Within DD-r2SCANH with spin-orbit coupling, Y2Si3O9 [P63/mcm, no. 193] is found to have a calculated VBM–CBM gap of 8.3 eV. K6OSe2 [P-3m1, no. 164] was studied in AM05, where its calculated VBM–CBM gap equals 1.7 eV.